compound	space group	system	theory	remark	result
KCaSbCl6	P312	-	PBEsol	doubtful: two programs disagree under PBEsol	hole effective mass (harmonic mean over directions) 5.074 m_e
BaPbZr2O6	Amm2	-	WC	-	hole effective mass (harmonic mean over directions) 1.566 m_e
ordered Sr1.5Ca0.5MgSe3	C2	-	r2SCAN	-	hole effective mass (harmonic mean over directions) 0.463 m_e; ω_max(Γ) of the simulation cell 234.6 cm-1
Mg4CdZnS6	P2/m	at 2 GPa	PBEsol	-	hole effective mass (harmonic mean over directions) 0.724 m_e
ordered Sn0.125Si0.875C	R3m	-	PBEsol	-	hole effective mass (harmonic mean over directions) 0.610 m_e
Hf4IrRh3As4	P-43m	-	rSCAN	-	hole effective mass (harmonic mean over directions) 0.225 m_e
RbInSnBr6	P312	-	PBEsol	doubtful: two programs disagree under PBEsol	hole effective mass (harmonic mean over directions) 5.302 m_e
SnHgS2	P-3m1	-	AM05	doubtful: the gap is so narrow that the bands may be inverted	hole effective mass (harmonic mean over directions) 0.590 m_e
LaInS2	R-3m	-	optB88-vdW	-	hole effective mass (harmonic mean over directions) 0.344 m_e; Voigt–Reuss–Hill shear modulus 21.06 GPa; VRH Young's modulus 54.13 GPa; single-crystal elastic constant C11 75.26 GPa; single-crystal elastic constant C12 25.16 GPa
Ga3AlN4	P3m1	-1.6% uniaxial strain along [0001]	GLLB-SC	-	hole effective mass (harmonic mean over directions) 0.621 m_e
Pb6SiO8	F-43m	-	r2SCAN	-	hole effective mass (harmonic mean over directions) 2.198 m_e
MgLi2SnS4	I-42m	-	r²SCAN-L	doubtful	hole effective mass (harmonic mean over directions) 0.818 m_e
ZrGe3O8	P2	-	HSE06	doubtful	hole effective mass (harmonic mean over directions) 2.079 m_e
alpha-trizinc diphosphide	P42/nmc	uniaxially strained by +2.4% along [001], zero transverse strain	PBEsol	doubtful: the gap is so narrow that the bands may be inverted	hole effective mass (harmonic mean over directions) 0.193 m_e
In3AlP3As	Cm	+1.2% biaxial strain in the (010) plane	PBEsol	-	hole effective mass (harmonic mean over directions) 0.147 m_e; ΔE vs. the undeformed cell 2.925 meV/atom; average in-plane normal stress (+ tensile, − compressive) 1.572 GPa
LaPS	Pnma	+3% uniaxial strain along [100]	PBEsol	doubtful: the gap is so narrow that the bands may be inverted	hole effective mass (harmonic mean over directions) 1.819 m_e
Ga2GeTe	I-42d	-	r2SCAN	-	hole effective mass (harmonic mean over directions) 0.096 m_e; Voigt–Reuss–Hill shear modulus 33.19 GPa; VRH Young's modulus 82.33 GPa; single-crystal elastic constant C11 84.18 GPa; single-crystal elastic constant C12 37.81 GPa; single-crystal elastic constant C13 36.40 GPa
Cs2LiNF6	Fm-3m	at 9 GPa	r2SCAN	doubtful	hole effective mass (harmonic mean over directions) 4.371 m_e
MgSnPAs	Cc	-	LDA	-	hole effective mass (harmonic mean over directions) 0.189 m_e
LiAuF2	R-3m	-	mBEEF	-	hole effective mass (harmonic mean over directions) 0.567 m_e
Ca4Po3Te	Pm-3m	-	r2SCAN	-	hole effective mass (harmonic mean over directions) 0.283 m_e; ω_max(Γ) of the simulation cell 157.8 cm-1; formation energy referenced to the Fm-3m phases of CaPo and CaTe 4.108 meV/atom
tellurium(IV) oxide	Fdd2	-	PBEsol	-	hole effective mass (harmonic mean over directions) 1.997 m_e
Ca2In2S5	P-3m1	-	rVV10	-	hole effective mass (harmonic mean over directions) 0.617 m_e; Voigt–Reuss–Hill shear modulus 16.69 GPa; VRH Young's modulus 44.17 GPa; single-crystal elastic constant C11 75.96 GPa; single-crystal elastic constant C12 33.84 GPa
C10H6Tl2F4N4	C2/m	at 3 GPa	HSE06+D3(BJ)	doubtful	hole effective mass (harmonic mean over directions) 2.107 m_e
ordered NaTaSe1.5Te0.5	Cm	-	PBEsol	doubtful	hole effective mass (harmonic mean over directions) 0.762 m_e
Lu2C2N4O	C2/c	on the lattice of La2C2N4O	PBEsol	-	hole effective mass (harmonic mean over directions) 1.384 m_e
ordered Hf0.5Zr0.5SnS4	C2/m	+1.2% biaxial strain parallel to (001)	r2SCAN	doubtful	hole effective mass (harmonic mean over directions) 0.486 m_e
ordered Ga0.6In0.4P0.8Sb0.2	Cm	-	r²SCAN+rVV10	-	hole effective mass (harmonic mean over directions) 0.171 m_e
LaYAl2O6	P4/mmm	1:1 superlattice	PBEsol	doubtful	hole effective mass (harmonic mean over directions) 0.836 m_e
GeS2	P21/c	on the lattice of SiS2	PBEsol	doubtful	hole effective mass (harmonic mean over directions) 1.215 m_e
Al3As2Sb	Imm2	-	SCAN+rVV10	doubtful	hole effective mass (harmonic mean over directions) 0.244 m_e
Na2BaSiTe4	I-42m	-	r2SCAN	-	hole effective mass (harmonic mean over directions) 0.734 m_e